Formula, Symmetry, Method, Result
B2 PdCu, Pm-3m, SevenNet-0 (machine-learned potential), conventional cell volume 27.42 Å³; number of formula units Z 1
cubic MgAuGa, F-43m, MS2, unit cell volume (12 atoms) 236.7 Å³
rhombohedral Y2Si, R-3m, r2SCAN, "conventional cell volume (hexagonal axes, 9 atoms) 271.7 Å³"
Rb3K2CuAsP, R3m, PET-OMat-S (machine-learned potential), unit-cell volume (hexagonal axes) 791.9 Å³; number of atoms in the cell 24
tetragonal ZnAg3Zr4Bi4, I4mm, r2SCAN+SOC, volume of the conventional unit cell (24 atoms) 571.5 Å³
orthorhombic Ba2BiFeS5, Pnma, r2SCAN+D3, unit cell volume (Z = 4) 952.6 Å³; volume per atom 26.46 Å³
triclinic Bi14WO24, P1, HSE06, unit cell volume 683.3 Å³; number of atoms in the cell 39
hexagonal ThCu2H2, P6/mmm, SevenNet-0 (machine-learned potential), cell volume 61.88 Å³; number of formula units Z 1
orthorhombic Sr2Al3, Fdd2, r2SCAN, cell volume (Z = 8) 1116 Å³
tetragonal ordered SrPd2Ga1.5Al0.5, P-4m2, r2SCAN, conventional cell volume 199.5 Å³; number of atoms in the cell 10
La2YScO6, P-6m2, MACE-MPA-0+D3(BJ) (machine-learned potential), conventional cell volume (Z = 1) 196.7 Å³
orthorhombic YMnSi, Pnma, r2SCAN, volume of the unit cell 230.6 Å³; number of formula units Z 4; volume per atom 19.22 Å³